Calculated properties

According to DFT-r2SCAN, BaIrMg2 [Cmcm, #63] has a conventional cell volume (16 atoms) of 417.0 Å³.
At the r2SCAN+rVV10 level, NiSe [R-3m, #166] shows a volume of the unit cell (hexagonal axes, Z = 6) of 212.5 Å³ and a volume per atom of 17.71 Å³.
At the DFT-PBEsol level, PbSiC2 [P3m1] shows a volume of the unit cell (Z = 2) of 112.1 Å³.
At the DFT-PBE level, fluorite-type Al2Pt [Fm-3m, #225] shows a volume of the conventional unit cell (12 atoms) of 210.1 Å³.